Within DFT-r2SCAN, Ta2Nb3Al (space group No. 65) is found to have an energy above hull of 73 meV/atom, a cohesive energy of 6.57 eV/atom, a states at Fermi level of 1.01 per eV per atom, an unenhanced Sommerfeld coefficient of 14.34 mJ/(mol K²), a density of 10.46 g/cm³ and a formation energy with spin-orbit coupling of -0.108 eV/atom.

Within DFT-r2SCAN, La2Pd4Zn3Al (space group P-4m2) is found to have an energy above hull of 37 meV/atom, a cohesive energy of 3.95 eV/atom, a states at Fermi level of 0.52 per eV per atom, an unenhanced Sommerfeld coefficient of 12.2 mJ/(mol K²) and a density of 7.94 g/cm³.